Within r2SCAN+U, orthorhombic Np2ScNaO8 [Cmmm] is found to have a minimum Np–O interatomic distance of 1.92 Å, a minimum Sc–O interatomic distance of 2.11 Å and a minimum Na–O interatomic distance of 2.24 Å.

rhombohedral VRb3O3S [R3c] was studied in r2SCAN+rVV10, where its minimum V–O interatomic distance equals 1.69 Å, its minimum V–S interatomic distance equals 2.25 Å and its minimum Rb–O interatomic distance equals 2.81 Å.

monoclinic C9H9CrNO7 [Cc] was studied in r2SCAN+rVV10, where its minimum N–H interatomic distance equals 1.01 Å, its minimum H–C interatomic distance equals 1.09 Å, its minimum C–O interatomic distance equals 1.14 Å and its minimum Cr–C interatomic distance equals 1.83 Å.

Within r2SCAN, tetragonal Pd4TiZr5 [P4/mmm] is found to have a minimum Zr–Pd interatomic distance of 2.83 Å and a minimum Zr–Ti interatomic distance of 2.98 Å.

monoclinic PuSrRb2Br8 [P2/m] was studied in r2SCAN+rVV10, where its minimum Pu–Br interatomic distance equals 2.74 Å, its minimum Sr–Br interatomic distance equals 2.93 Å and its minimum Rb–Br interatomic distance equals 3.28 Å.

triclinic Li4PoO5 [P-1] was studied in r2SCAN, where its minimum Po–O interatomic distance equals 1.99 Å and its minimum Li–O interatomic distance equals 2.00 Å.

Within r2SCAN+rVV10, monoclinic CrAgSrTe3 [P21/m] is found to have a minimum Cr–Te interatomic distance of 2.73 Å, a minimum Ag–Te interatomic distance of 2.78 Å and a minimum Sr–Te interatomic distance of 3.36 Å.

Within r2SCAN+U, orthorhombic UGd3O4Cl4 [Pmm2] is found to have a minimum Gd–O interatomic distance of 2.27 Å, a minimum U–O interatomic distance of 2.37 Å, a minimum U–Cl interatomic distance of 3.08 Å and a minimum Gd–Cl interatomic distance of 3.11 Å.

Within r2SCAN, ZnCrO4 [Cmcm] is found to have a minimum Cr–O interatomic distance of 1.61 Å and a minimum Zn–O interatomic distance of 2.05 Å.

Within r2SCAN, tetragonal CaLi2GeSe4 [I-42m] is found to have a minimum Ge–Se interatomic distance of 2.35 Å, a minimum Li–Se interatomic distance of 2.55 Å and a minimum Ca–Se interatomic distance of 3.21 Å.

monoclinic TiInPdTe3 [P21/m] was studied in r2SCAN+rVV10, where its minimum Pd–Te interatomic distance equals 2.64 Å, its minimum Ti–Te interatomic distance equals 2.74 Å and its minimum In–Te interatomic distance equals 3.20 Å.

Within r2SCAN+U, monoclinic CrCeSr2O6 [P21/c] is found to have a minimum Cr–O interatomic distance of 1.90 Å, a minimum Ce–O interatomic distance of 2.18 Å and a minimum Sr–O interatomic distance of 2.55 Å.

orthorhombic Pt3RhGe2 [Pmc21] was studied in r2SCAN, where its minimum Pt–Ge interatomic distance equals 2.43 Å and its minimum Rh–Ge interatomic distance equals 2.48 Å.

tetragonal In4Pt4Ba [P42/nmc] was studied in r2SCAN, where its NN Pt–Pt separation equals 2.68 Å, its minimum Pt–In interatomic distance equals 2.72 Å and its minimum Ba–Pt interatomic distance equals 3.52 Å.

monoclinic VCu3Cs2F12 [C2/m] was studied in r2SCAN+U, where its minimum V–F interatomic distance equals 1.84 Å, its minimum Cu–F interatomic distance equals 1.89 Å and its minimum Cs–F interatomic distance equals 3.07 Å.

monoclinic CdHg2Te3 [Cc] was studied in r2SCAN+rVV10, where its minimum Cd–Te interatomic distance equals 2.82 Å and its minimum Hg–Te interatomic distance equals 2.82 Å.